First-principles data

hafnium sulfide (HfS) (I4_1md)
functional: DFT (r2SCAN)
elastic constant (C11): 291 GPa
elastic constant (C12): 107 GPa
elastic constant (C13): 97.2 GPa
elastic constant (C33): 268 GPa
elastic constant (C44): 103 GPa
elastic constant (C66): 150 GPa